Simulation summary

Al(111) on LiCl(110) (rock salt structure) by r2SCAN+rVV10 (remark: this method failed a lab check: a work of adhesion's change between two substrates) → interface separation energy 0.330 J/m², work of adhesion (capped at twice the metal surface energy) 0.331 J/m², θ_c 133 °
orthorhombic Cs3Ag2O4 (Cmcm, no. 63) by r2SCAN shifted to the HSE06 gap → refractive index at 589 nm for light polarized along a 2.26, n (E ∥ b, λ = 589 nm) 1.94, n_c(589 nm) 3.84
rhombohedral Mg4HfW2O12 (R-3, no. 148) by r2SCAN meta-GGA → ε(0) 28
C16H48Si8 (P-1) by HSE06 hybrid DFT → theoretical min. direct gap 4.46 eV, theoretical E_g^SOC 4.44 eV
orthorhombic Sr2GaSi3 (Fmmm, no. 69) by r2SCAN meta-GGA → avg. Bader vol. (Sr) 19.7 Å3, avg. Bader vol. (Ga) 23.5 Å3, avg. Bader vol. (Si) 25.3 Å3
rhombohedral La6IrO12 (R-3, no. 148) by r2SCAN meta-GGA → net magnetization 0.0 Bohr magnetons per atom
MnCu3 (Pmmn) by r2SCAN meta-GGA (remark: metallic, and in good metals electrons carry most of the heat) → B/G ratio 2.65, v_l 5.00 km/s, transverse sound velocity 2.50 km/s, average elastic wave velocity v_m 2.81 km/s, Debye temp. 363 K, minimum lattice thermal conductivity 1.0 W/m-K
(001)-oriented pyroxene-type BiGaO3 surface, film 14.9 angstroms in thickness by HISS → CBM depth below vacuum 2.3 eV
tetragonal Ni3Pt12Cu (P4/mmm, no. 123) by r2SCAN meta-GGA → absolute local spin moment on Ni including SOC 1.03 Bohr magnetons
orthorhombic Na2AlI3 (Immm, no. 71) by WC (remark: doubtful) → electron effective mass 0.32 m_e
orthorhombic Y2AuSi (Amm2, no. 38) by r2SCAN meta-GGA → Re(ε) at 633 nm 3.4, ε_2 at 633 nm 20
orthorhombic Ag2SnS2Se (Cmc2_1, no. 36) by DFT (PBEsol) → lowest zone-center optical phonon frequency (negative if imaginary) 25.37 cm⁻¹, Tr(κ_L)/3 at 300 K 0.538 W/m-K, average lattice thermal conductivity of the isotopically pure crystal at 300 K 0.539 W/m-K